Calculated properties

At the r²SCAN level, Mn4GeAs3 (Pmm2) shows a plasma frequency of 4.63 eV, a rms Fermi velocity of 5.92 ×10⁵ m/s, a resistivity times mean free path of 14.6 ×10⁻¹⁶ Ω m², a lowest plasma frequency of 4.44 eV, a highest plasma frequency of 4.74 eV and a resistivity times mean free path along best axis of 13.4 ×10⁻¹⁶ Ω m².
At the r²SCAN+rVV10 level, Tl3U3ZrS8 (R-3m) shows a plasma frequency of 0.89 eV, a rms Fermi velocity of 2.27 ×10⁵ m/s, a resistivity times mean free path of 164 ×10⁻¹⁶ Ω m², a lowest plasma frequency of 0.16 eV, a highest plasma frequency of 1.08 eV and a resistivity times mean free path along best axis of 113 ×10⁻¹⁶ Ω m².
At the r²SCAN level, tetragonal AgBa<sub>3</sub>Zn<sub>2</sub> (#123) shows a plasma frequency of 3.97 eV, a rms Fermi velocity of 4.30 ×10⁵ m/s, a resistivity times mean free path of 15.3 ×10⁻¹⁶ Ω m², a lowest plasma frequency of 3.69 eV, a highest plasma frequency of 4.11 eV and a resistivity times mean free path along best axis of 13.6 ×10⁻¹⁶ Ω m².
At the r²SCAN level, Ti4CuSnN2 (P-6m2) shows a plasma frequency of 2.83 eV, a rms Fermi velocity of 3.45 ×10⁵ m/s, a resistivity times mean free path of 22.1 ×10⁻¹⁶ Ω m², a lowest plasma frequency of 1.54 eV, a highest plasma frequency of 3.29 eV and a resistivity times mean free path along best axis of 16.9 ×10⁻¹⁶ Ω m².
According to r²SCAN, monoclinic TiW (#11) has a plasma frequency of 5.11 eV, a rms Fermi velocity of 4.14 ×10⁵ m/s, a resistivity times mean free path of 8.35 ×10⁻¹⁶ Ω m², a lowest plasma frequency of 4.78 eV, a highest plasma frequency of 5.61 eV and a resistivity times mean free path along best axis of 6.81 ×10⁻¹⁶ Ω m².
At the r²SCAN level, orthorhombic IrSc<sub>3</sub> (#63) shows a plasma frequency of 2.51 eV, a rms Fermi velocity of 2.33 ×10⁵ m/s, a resistivity times mean free path of 19.5 ×10⁻¹⁶ Ω m², a lowest plasma frequency of 1.61 eV, a highest plasma frequency of 3.21 eV and a resistivity times mean free path along best axis of 12.0 ×10⁻¹⁶ Ω m².
According to r²SCAN, Mn6Ni16As7 (Fm-3m) has a plasma frequency of 2.26 eV, a rms Fermi velocity of 2.41 ×10⁵ m/s, a resistivity times mean free path of 25.3 ×10⁻¹⁶ Ω m² and a spin polarisation of current of -1 %.
At the r²SCAN level, CeRhIrGe2 (P4/nmm) shows a plasma frequency of 2.90 eV, a rms Fermi velocity of 3.05 ×10⁵ m/s, a resistivity times mean free path of 19.6 ×10⁻¹⁶ Ω m², a lowest plasma frequency of 1.60 eV, a highest plasma frequency of 3.36 eV and a resistivity times mean free path along best axis of 14.7 ×10⁻¹⁶ Ω m².
At the r²SCAN level, tetragonal Cu<sub>3</sub>Hf<sub>2</sub> (#139) shows a plasma frequency of 2.95 eV, a rms Fermi velocity of 3.33 ×10⁵ m/s, a resistivity times mean free path of 20.4 ×10⁻¹⁶ Ω m², a lowest plasma frequency of 2.05 eV, a highest plasma frequency of 3.31 eV and a resistivity times mean free path along best axis of 16.4 ×10⁻¹⁶ Ω m².
At the r²SCAN level, MgAuZn2 (I-4m2) shows a plasma frequency of 7.65 eV, a rms Fermi velocity of 12.6 ×10⁵ m/s, a resistivity times mean free path of 10.9 ×10⁻¹⁶ Ω m², a lowest plasma frequency of 6.87 eV, a highest plasma frequency of 8.02 eV and a resistivity times mean free path along best axis of 10.3 ×10⁻¹⁶ Ω m².
At the r²SCAN level, tetragonal Ir<sub>2</sub>NpP<sub>2</sub> (#129) shows a plasma frequency of 1.93 eV, a rms Fermi velocity of 2.81 ×10⁵ m/s, a resistivity times mean free path of 41.1 ×10⁻¹⁶ Ω m², a lowest plasma frequency of 1.62 eV, a highest plasma frequency of 2.07 eV and a resistivity times mean free path along best axis of 35.7 ×10⁻¹⁶ Ω m².
At the r²SCAN level, tetragonal AuGePd<sub>5</sub> (#123) shows a plasma frequency of 5.40 eV, a rms Fermi velocity of 7.15 ×10⁵ m/s, a resistivity times mean free path of 12.7 ×10⁻¹⁶ Ω m², a lowest plasma frequency of 4.79 eV, a highest plasma frequency of 5.68 eV and a resistivity times mean free path along best axis of 11.7 ×10⁻¹⁶ Ω m².